{"compound": "trigonal SnFe₂Sr₃O₉", "space_group": "No. 164", "method": "r2SCAN+U", "ΔH_f [eV/atom]": -2.31}
{"compound": "orthorhombic IrRhCoTi", "space_group": "No. 47", "method": "DFT-r2SCAN", "Rh-site V_zz [×10²¹ V/m²]": -7.77, "Rh quadrupolar asymmetry parameter η_Q": 0.81}
{"compound": "trigonal Cr₄W₃V₂", "space_group": "No. 164", "method": "DFT-r2SCAN", "absolute value of the spin moment μ_S at the V site (SOC included) [μ_B]": 0.86, "absolute value of the spin moment μ_S at the W site (SOC included) [μ_B]": 0.27}
{"compound": "orthorhombic HgMgTe₂", "space_group": "No. 31", "method": "r2SCAN + spin-orbit coupling", "remark": "The undoped crystal's own electrons and holes change the coefficient by 10 μV/K or more up to 10¹⁸ per cm³ at 900 K, and the second set's often at heavier doping and lower temperature too. Those values hang on the gap, and on giving electrons and holes the same relaxation time. r2SCAN usually makes a gap too narrow. HSE06 gives these bands a gap of 1.14 eV", "electrical conductivity per relaxation time σ/τ of the undoped material at 600 K [×10¹⁸ per Ω m s]": 0.00099, "electrical conductivity per relaxation time σ/τ of the undoped material at 900 K [×10¹⁸ per Ω m s]": 0.027}
{"compound": "C7H7BBr2O4", "space_group": "P-1", "method": "r2SCAN+rVV10", "E(VB) − E(VB−1) [eV]": 0.30}
{"compound": "Sr2InN", "space_group": "Cmcm", "system": "elements: metals", "method": "DFT-r2SCAN", "energy cost of the most favourable interchange of two atoms of different species [eV]": 0.73}
{"compound": "monoclinic Nb₂MnS₆", "space_group": "No. 12", "method": "r2SCAN+rVV10", "modulus of rigidity [GPa]": 29.3, "E-modulus [GPa]": 72.3, "Poisson's ratio": 0.23, "mass density [g/cm^3]": 4.11, "hydrostatic bulk modulus [GPa]": 32.9, "A^U": 4.6}
{"compound": "monoclinic Ag₅Y", "space_group": "No. 12", "method": "DFT-r2SCAN", "bare plasma frequency ω_pl [eV]": 5.24, "r.m.s. Fermi speed [×10⁵ m/s]": 6.89, "product of resistivity and mean free path [×10⁻¹⁶ Ω m²]": 13.1, "lowest free-carrier plasma energy [eV]": 4.73, "highest plasma frequency ω_p in any direction [eV]": 5.81, "figure of merit ρλ along the optimal transport axis [×10⁻¹⁶ Ω m²]": 11.1}
{"compound": "monoclinic CuLa₂SrO₅", "space_group": "No. 12", "method": "DFT-r2SCAN", "volume [A^3/atom]": 15.3}
{"compound": "hexagonal Np₃K₅O₁₂", "space_group": "No. 189", "method": "DFT-r2SCAN", "ΔH_f [eV/atom]": -2.67}
{"compound": "tetragonal NbTaY₂Si₂", "space_group": "No. 115", "method": "DFT-r2SCAN", "absolute value of the spin moment μ_S at the Y site (SOC included) [μ_B]": 0.21, "net spin moment with SOC [μB per formula unit]": 1.26}
{"compound": "triclinic C₁₁H₁₁ClN₂O₃", "space_group": "No. 2", "method": "r2SCAN+rVV10", "second-order elastic constant C45 [GPa]": 0.8, "second-order elastic constant C46 [GPa]": -2.4, "second-order elastic constant C56 [GPa]": 1.1}
{"compound": "NbCoNiAl", "space_group": "F-43m", "system": "+2% uniaxial strain along [111], other dimensions held", "method": "optB88-vdW", "density of states within about 0.2 eV of the Fermi energy [states/eV per atom]": 0.993, "average v_F [10⁵ m/s]": 2.161, "spin polarization P close to the Fermi level [%]": -27.01, "largest local magnetic moment (spin contribution) [μ_B]": 0.585}
{"compound": "cubic ZnLu₂O₄", "space_group": "No. 227", "method": "DFT-r2SCAN", "electron effective mass [mₑ]": 0.34}
{"compound": "monoclinic disodium carbonate(1 0 1) slab", "system": "outermost layer NaCO₂, subsurface O, from the bulk band edges", "method": "DFT-r2SCAN", "surface ionization energy [eV]": 4.95}
{"compound": "monoclinic SnPb₂SrTe₃S", "space_group": "No. 6", "system": "fixed CaPb₂SnTe₃S cell", "method": "DFT-PBEsol", "hole effective mass m_h* harmonically averaged over directions [mₑ]": 0.096}
{"compound": "tetragonal In₈Cu", "space_group": "No. 139", "method": "DFT-r2SCAN", "maximum ρλ over the transport axes [×10⁻¹⁶ Ω m²]": 9.94}
{"compound": "trigonal PdZn₂Tl₃F₉", "space_group": "No. 164", "method": "r2SCAN shifted to the HSE06 gap", "ordinary-ray index of refraction at a wavelength of 589 nm": 1.87, "refractive index n in the crystallographic c direction at λ = 589 nm": 1.86}
{"compound": "tetragonal IrCoMn₄Si₂", "space_group": "No. 115", "method": "r2SCAN + spin-orbit coupling", "μ₀M_spin [T]": 0.60}
{"compound": "tetragonal AlInTiZr", "space_group": "No. 99", "method": "DFT-r2SCAN", "Al-site V_zz [×10²¹ V/m²]": -2.63, "Al quadrupolar asymmetry parameter η_Q": 0.00, "magnitude of the Al quadrupole coupling constant [MHz]": 9.33, "highest nuclear quadrupole resonance frequency of aluminum [MHz]": 2.80}
{"compound": "TlBa2Cu2AmO7", "space_group": "Pmm2", "method": "DFT-r2SCAN", "Cu–O nearest-neighbor distance [Å]": 1.95, "Tl–O nearest-neighbor distance [Å]": 2.11, "Am–O nearest-neighbor distance [Å]": 2.44, "Ba–O nearest-neighbor distance [Å]": 2.63}
{"compound": "MnCoNbSi2", "space_group": "I-4m2", "system": "on the lattice of MnCoZrSi2", "method": "DFT-r2SCAN", "theoretical band-gap energy [eV]": 0.00}
{"compound": "GeNbO4", "space_group": "P1", "method": "DFT-r2SCAN", "ΔH_f [eV/atom]": -2.32}
{"compound": "monoclinic HfAgRbTe₃", "space_group": "No. 11", "method": "r2SCAN+rVV10 and r2SCAN", "effective longitudinal optical phonon frequency [meV]": 17}